Simulation summary

Formula	Space group	Method	Remark	Result
Sr2NiMoO6	I4/m	PBE0	-	cell volume (20 atoms) 242.0 Å³
orthorhombic NbHg	Pmma, No. 51	DFT (PBE)	-	cell volume 78.05 Å³; number of formula units Z 2
trigonal Mo3ReS6Se2	P3m1, No. 156	PBE+D3(BJ)	-	cell volume 211.9 Å³; number of formula units Z 1; volume per atom 17.66 Å³
orthorhombic SnWO5	Pmc2_1, No. 26	DFT (PBEsol)	-	cell volume 223.9 Å³; number of atoms in the cell 14
γ-In2S3	P-3m1	r2SCAN+rVV10	-	cell volume (Z = 1) 113.3 Å³
tetragonal Ba2Al4Si3Ge	P-4m2, No. 115	PET-MAD-S 1.6 (machine-learned potential)	-	cell volume 218.8 Å³; number of atoms in the cell 10; volume per atom 21.88 Å³
tetragonal MnGaGe	P4/nmm, No. 129	DFT (LDA)	-	cell volume (6 atoms) 84.56 Å³
monoclinic Bi2Mn3O9	P2/m, No. 10	r2SCAN+U	-	cell volume (Z = 1) 221.8 Å³
B20 CoSi	P213	GFN1-xTB (tight binding)	-	cell volume 91.95 Å³; number of atoms in the cell 8; volume per atom 11.49 Å³
HfTa2N	P4/nmm	DFT (r2SCAN)	-	cell volume (8 atoms) 120.9 Å³; volume per atom 15.11 Å³
orthorhombic ScAlGa	Cmcm, No. 63	DFT (r2SCAN)	-	cell volume 217.4 Å³; number of atoms in the cell 12
hexagonal CdSe	-	DFT (PBE)	-	cell volume (4 atoms) 119.0 Å³; volume per atom 29.76 Å³
orthorhombic Na5CuO2(CO3)	Pmm2, No. 25	DFT (r2SCAN)	-	cell volume 177.2 Å³; number of formula units Z 1
rhombohedral Si5O(PO4)6	R-3, No. 148	r2SCAN+rVV10	-	cell volume (hexagonal axes, Z = 3) 1281 Å³
hexagonal TaAs	P6_3/mmc, No. 194	MACE-MPA-0 (machine-learned potential)	-	cell volume 69.00 Å³; number of formula units Z 2; volume per atom 17.25 Å³
trigonal NaCa(BF4)3	P312, No. 149	r2SCAN+rVV10	-	cell volume (17 atoms) 283.7 Å³; volume per atom 16.69 Å³
CaNiGe3	I4mm	DFT (r2SCAN)	-	cell volume (10 atoms) 180.4 Å³
CuW8	I4/mmm	EAM (force field)	-	cell volume (18 atoms) 281.5 Å³; volume per atom 15.64 Å³
orthorhombic AgTlTe	Pnma, No. 62	MACE-MPA-0 (machine-learned potential)	-	cell volume 353.0 Å³; number of atoms in the cell 12; volume per atom 29.42 Å³
triclinic ordered Ge1.5Si0.5Te3	P1, No. 1	r2SCAN+rVV10	-	cell volume 677.0 Å³; number of atoms in the cell 20
Hf5Ge3O16	P31	hybrid DFT (HSE06)	-	cell volume (72 atoms) 753.1 Å³
orthorhombic HfTi2VSi4	Pmmm, No. 47	DFT (PBEsol)	-	cell volume 115.8 Å³; number of formula units Z 1
trigonal CuSiF6	P-31c, No. 163	SevenNet-l3i5 (machine-learned potential)	-	cell volume (16 atoms) 176.1 Å³
cubic FePt	Pm-3m, No. 221	DFT (PBEsol)	not the ground state	cell volume (Z = 1) 27.51 Å³